1. Y2Ni (space group Cmc21): DFT (r2SCAN) hull distance 45 meV per atom, cohesive energy E$_{c}$ 4.51 eV/atom, D(E$_{F}$) 0.97 per eV per atom, band-structure Sommerfeld coefficient γ$_{band}$ 6.87 mJ/(mol K²), ρ 5.35 g/cm3
2. Ba$_{2}$Sr$_{8}$Mg (space group P4/mmm): DFT (r2SCAN) hull distance 54 meV per atom, cohesive energy E$_{c}$ 1.80 eV/atom, D(E$_{F}$) 0.45 per eV per atom, band-structure Sommerfeld coefficient γ$_{band}$ 11.8 mJ/(mol K²), ρ 2.69 g/cm3
3. Nb$_{2}$W$_{5}$Mo$_{5}$ (space group C2/m): DFT (r2SCAN) hull distance 10 meV per atom, cohesive energy E$_{c}$ 6.80 eV/atom, D(E$_{F}$) 0.43 per eV per atom, band-structure Sommerfeld coefficient γ$_{band}$ 12.2 mJ/(mol K²), ρ 13.64 g/cm3, formation energy E$_{f}$ calculated with spin–orbit coupling (SOC) -0.055 eV/atom
4. Hf2MoAu (space group Fm-3m): PBEsol+DMFT Sommerfeld parameter γ 8.000 mJ/(mol K²)
5. Ti$_{2}$SiN (space group P6$_{3}$/mmc): r²SCAN, quasi-harmonic to first order, at constant pressure, with the electrons' part, if any r2SCAN-calculated heat capacity Cp at 300 K 81.2 J/(mol K)
6. NbVPt6 (space group P4/mmm): DFT (r2SCAN) hull distance 36 meV per atom, cohesive energy E$_{c}$ 6.24 eV/atom, D(E$_{F}$) 0.46 per eV per atom, band-structure Sommerfeld coefficient γ$_{band}$ 8.56 mJ/(mol K²), ρ 17.79 g/cm3, formation energy E$_{f}$ calculated with spin–orbit coupling (SOC) -0.569 eV/atom
7. Fr$_{2}$KU$_{2}$Si$_{4}$O$_{14}$ (space group Cmmm): r²SCAN+U hull distance 0.0 meV per atom, D(E$_{F}$) 0.05 per eV per atom, band-structure Sommerfeld coefficient γ$_{band}$ 2.8 mJ/(mol K²), ρ 5.62 g/cm3, total DOS at the Fermi energy calculated with SOC 0.06 per eV per atom
8. ZnGa$_{4}$ (space group P-42$_{1}$c): DFT (r2SCAN) hull distance 135 meV per atom, cohesive energy E$_{c}$ 2.43 eV/atom, D(E$_{F}$) 0.35 per eV per atom, band-structure Sommerfeld coefficient γ$_{band}$ 4.15 mJ/(mol K²), ρ 6.40 g/cm3
9. Li$_{3}$Ba$_{6}$I$_{14}$ (space group P3): r²SCAN+rVV10 hull distance 31 meV per atom, cohesive energy E$_{c}$ 3.52 eV/atom, D(E$_{F}$) 0.22 per eV per atom, band-structure Sommerfeld coefficient γ$_{band}$ 11.7 mJ/(mol K²), ρ 4.80 g/cm3, formation energy E$_{f}$ calculated with spin–orbit coupling (SOC) -1.830 eV/atom
10. Hf$_{2}$VFeAl$_{2}$ (space group Amm2): DFT (r2SCAN) hull distance 54 meV per atom, cohesive energy E$_{c}$ 5.22 eV/atom, D(E$_{F}$) 0.69 per eV per atom, band-structure Sommerfeld coefficient γ$_{band}$ 9.78 mJ/(mol K²), ρ 8.77 g/cm3, formation energy E$_{f}$ calculated with spin–orbit coupling (SOC) -0.346 eV/atom
11. BaSrSn (space group Pnma): DFT (r2SCAN) constant-volume heat capacity (Cv, 50 K) 48.0 J/(mol K), constant-volume heat capacity (Cv, 100 K) 66.0 J/(mol K), constant-volume heat capacity (Cv, 200 K) 72.6 J/(mol K), constant-volume heat capacity (Cv, 298 K) 73.8 J/(mol K), constant-volume heat capacity (Cv, 600 K) 74.7 J/(mol K), constant-volume heat capacity (Cv, 1000 K) 74.7 J/(mol K)
12. Na2GeO3 (space group Cmc21): r²SCAN, harmonic, at constant volume harmonic vibrational heat capacity at 298 K calculated with r2SCAN 117.6 J/(mol K)
13. Ni2AlGa (space group P4/mmm): PBEsol+DMFT Sommerfeld parameter γ 4.180 mJ/(mol K²)
14. rock-salt ScS (space group Fm-3m), at: L: r²SCAN, harmonic r2SCAN first phonon gap ω$_{top}$/ω$_{bottom}$ (no gap = 1) 1.53, zero-point energy (r2SCAN) 41.4 meV per atom, vib. entropy (298 K, r2SCAN) 53.4 J/(mol K), lowest phonon frequency at the L point (r2SCAN, negative values indicate imaginary modes) 64 cm-1
15. ScHfIrCo(110) (space group F-43m), slab thickness = 6.7 Å: PBEsol+DMFT Sommerfeld parameter γ 9.252 mJ/(mol K²)
16. Nb$_{3}$Si (space group I-4): DFT (r2SCAN) hull distance 47 meV per atom, cohesive energy E$_{c}$ 6.44 eV/atom, D(E$_{F}$) 0.69 per eV per atom, band-structure Sommerfeld coefficient γ$_{band}$ 6.48 mJ/(mol K²), ρ 7.47 g/cm3 [expt.: Nb3Si (A15, Pm-3n): Sommerfeld coefficient 24 mJ/(mol K²); Nb3Si (Ti3P type, P42/n): density 7.53 g/cm³]